First-principles data

Calculations on rhombohedral rubidium tantalate in #160 with r²SCAN yield a unit cell volume (hexagonal axes, 15 atoms) of 199.0 Å³.

With SevenNet-0 (machine-learned potential), we obtain for tetragonal Fe4Si3Ti in #123 a unit cell volume (Z = 1) of 88.48 Å³.

Calculations on tetragonal BiO4Pa in #123 with r²SCAN yield a cell volume of 81.96 Å³ and a number of formula units Z of 1.

Calculations on rhombohedral AsMg4Pd3 in #166 with r²SCAN yield a conventional cell volume (hexagonal axes, Z = 3) of 397.2 Å³.

With LDA, we obtain for orthorhombic ditantalum pentoxide in #65 a cell volume of 190.4 Å³ and a number of atoms in the cell of 14.

Calculations on orthorhombic Cl2Mn2Te in #72 with r2SCAN+rVV10 yield a volume of the conventional unit cell of 555.8 Å³, a number of formula units Z of 4 and a volume per atom of 27.79 Å³.

Calculations on cubic AsIrSe in #198 with r²SCAN yield a cell volume V (12 atoms) of 213.0 Å³ and a volume per atom of 17.75 Å³.

With r2SCAN+rVV10, we obtain for monoclinic H2MgO8Se2 in #14 a unit cell volume (26 atoms) of 309.1 Å³ and a volume per atom of 11.89 Å³.

With PET-OMat-S (machine-learned potential), we obtain for orthorhombic HfO8Si2Zr in #21 a cell volume V of 278.4 Å³, a number of atoms in the cell of 24 and a volume per atom of 11.60 Å³.

Calculations on orthorhombic gallium iron oxide with r²SCAN yield a unit-cell volume (40 atoms) of 415.6 Å³ and a volume per atom of 10.39 Å³.

Calculations on ScHfNbO6 in P-31c with SevenNet-0 (machine-learned potential) yield a volume of the conventional unit cell of 222.4 Å³, a number of formula units Z of 2 and a volume per atom of 12.36 Å³.

With BLYP, we obtain for tetragonal Al3SiSr in #107 a cell volume (Z = 2) of 230.4 Å³ and a volume per atom of 23.04 Å³.

Calculations on Rb2Ni3O4 in Fddd with r2SCAN+rVV10 yield a unit-cell volume (72 atoms) of 1087 Å³ and a volume per atom of 15.10 Å³.

With SevenNet-l3i5 (machine-learned potential), we obtain for Heusler Fe2SnTi in #225 a unit cell volume (Z = 4) of 220.2 Å³.

With Stillinger-Weber (force field), we obtain for rhombohedral Hg2S3Te2Zn3 in #160 a volume of the conventional unit cell (hexagonal axes) of 748.5 Å³ and a number of formula units Z of 3.

Calculations on HfZrTa2N4 in Pmm2 with AM05 yield a cell volume of 87.25 Å³, a number of formula units Z of 1 and a volume per atom of 10.91 Å³.

With SCAN, we obtain for MgCd3 in Pm-3m a unit-cell volume of 82.13 Å³ and a number of formula units Z of 1.

Calculations on 3R-MoSSe in #160 with PBE+D3(BJ) yield a cell volume V (hexagonal axes) of 164.7 Å³ and a number of formula units Z of 3.

With r²SCAN, we obtain for tetragonal CoGeTi in #129 a unit cell volume (6 atoms) of 84.24 Å³ and a volume per atom of 14.04 Å³.

Calculations on CaMgSi in P-6m2 with PET-MAD-S 1.6 (machine-learned potential) (remark: doubtful: it relaxed to a cell whose proportions differ from the given one's by over 8%) yield a unit cell volume (Z = 1) of 73.62 Å³.

With GGA-PBE, we obtain for zinc-blende SiGe in F-43m a unit cell volume (8 atoms) of 175.6 Å³.

With r²SCAN, we obtain for rhombohedral AlLiN4SiW in #160 a unit cell volume (hexagonal axes) of 238.3 Å³ and a number of atoms in the cell of 24.

With PET-OMat-S (machine-learned potential), we obtain for ZrSc2N3 in Immm a unit cell volume (12 atoms) of 140.5 Å³ and a volume per atom of 11.71 Å³.

With r²SCAN, we obtain for MgAlGe in P4/nmm a unit cell volume of 111.6 Å³, a number of atoms in the cell of 6 and a volume per atom of 18.60 Å³.

Calculations on tetragonal As2CuIrLa2O2 in #115 with r²SCAN yield a volume of the unit cell (8 atoms) of 146.0 Å³ and a volume per atom of 18.25 Å³.

Calculations on tetragonal CoNi9Pt2 in #123 with r²SCAN yield a unit cell volume (12 atoms) of 137.6 Å³ and a volume per atom of 11.47 Å³.

Calculations on rhombohedral AlBiO3 in #148 with SevenNet-0 (machine-learned potential) yield a volume of the conventional unit cell (hexagonal axes) of 457.3 Å³, a number of atoms in the cell of 30 and a volume per atom of 15.24 Å³.

With r2SCAN+D3(BJ), we obtain for CBrN in Imm2 a unit cell volume of 144.7 Å³ and a number of atoms in the cell of 6.

With r²SCAN, we obtain for monoclinic CoLiMnRbSe3 in #12 a unit-cell volume of 748.7 Å³ and a number of atoms in the cell of 28.

With r2SCAN+SOC, we obtain for rhombohedral Ca2CuPt3 in #166 a unit cell volume (hexagonal axes) of 323.3 Å³ and a number of atoms in the cell of 18.

With GGA-PBE, we obtain for Ni2Si in Fm-3m a volume of the unit cell (Z = 4) of 150.5 Å³ and a volume per atom of 12.54 Å³.

With MS-PBEl, we obtain for PtAl5 in P-3m1 a volume of the conventional unit cell (6 atoms) of 95.88 Å³ and a volume per atom of 15.98 Å³.